## C2 K1 Pd1 Rb1 [P3m1]
HSE06 results
calculated minimum vertical gap between the valence and conduction bands: 2.36 eV

## NiSi2 [Fm-3m], +4.5% shear strain between [001] and [110]
PBEsol results
calculated energy band gap: 0.00 eV

## Ga4 Zn1 [P4/mcc]
a learned potential, harmonic, on a structure that the potential relaxed and DFT didn't results
minimum optical mode frequency at Γ from a machine-learning force field (MLFF, imaginary modes negative): 45 cm-1
maximum phonon frequency at Γ from a machine-learned interatomic potential (no NAC): 233 cm-1
minimum phonon frequency over cell-doubling q-points with a machine-learned interatomic potential (negative values denote imaginary frequencies): 27 cm-1
largest imaginary phonon frequency from a machine-learning potential (given as negative, 0 if none): 0 cm-1
phonon ω_max (MLIP): 235 cm-1
first moment of the normalised phonon DOS from a machine-learned potential: 98 cm-1

## Na2 P1 Se3 [C2/m], temperature: 300
Boltzmann equation in PET-MAD, on a structure that the potential relaxed and DFT didn't results
ratio of coherences' conductivity κ_C to total lattice thermal conductivity at 300 K (Boltzmann equation, machine-learned force field): 17 %
τ_4ph⁻¹/τ_tot⁻¹ for heat-carrying phonons at T = 300 K (machine-learned potential, Boltzmann equation): 14 %
mean free path above which phonons carry half of the heat at 300 K (Boltzmann transport, machine-learned potential): 8.0 nm

## F5 K1 Sn2 [P3]
r2SCAN results
volume: 18.5 Å³/atom

## Au1 Te1 Tl1 [P213]
r2SCAN results
formation energy per atom: -0.20 eV per atom

## YbYSc2O6 [Pmc21]
r2SCAN results
calculated energy band gap: 0.81 eV

## Cu2 Ga1 In1 Te4 [I-4]
PBEsol results
arithmetic mean of the Voigt and Reuss shear moduli: 23.37 GPa
E_VRH: 61.14 GPa
maximum phonon frequency at Γ (simulation cell): 195.0 cm-1
enthalpy of mixing ΔH_mix from the I-42d end members CuInTe2 and CuGaTe2: 3.842 meV atom⁻¹
Poisson's ratio from the Hill-averaged bulk and shear moduli: 0.308
polycrystalline longitudinal sound velocity: 3.732 km s⁻¹

## delta-Al3Ni2, +3% uniaxial strain along [0001]
PW91 results
volume: 14.1 Å³/atom

## ZrO2 [I41/amd], on the lattice of TiO2
PBEsol results
mean nearest-neighbor separation: 1.921 angstrom
mean bond length between the Zr site and its 6 nearest neighbours: 1.957 angstrom

## thiospinel CoRh2S4
r2SCAN results
maximum on-site magnetic moment: 2.11 Bohr magnetons
J_s: 0.00 T
energy change from FM to the most stable non-FM ordering: -101 meV per magnetic atom

## C1 N1 Na1 O1 [R3m], -1% biaxial strain in the (0001) plane
r2SCAN results
hole effective mass (harmonic mean over directions): 2.276 m_e
strain energy per atom: 0.577 meV atom⁻¹
avg. in-plane stress (+ = tension): -0.467 GPa

## Ge2 Pd1 Te4(0001) slab [R-3m]
r2SCAN results
electron work function: 4.56 eV

## N2 Nb1 Ti1 [P-6m2]
PBEsol results
ρ(300 K): 34.2 micro-ohm cm

## cubic Laves phase HfNi2
PBEsol results
Poisson's ratio from the Hill-averaged bulk and shear moduli: 0.300
polycrystalline longitudinal sound velocity: 5.069 km s⁻¹
speed of sound (shear waves, polycrystal): 2.709 km s⁻¹
Debye temperature from elastic constants: 380.8 K

## Bi2 O3 [Cmc21]
optB86b-vdW results
mass density: 8.38 g/cm3
experiment: Bi2 O3 (α, P21/c): density = 9.39 g/cm³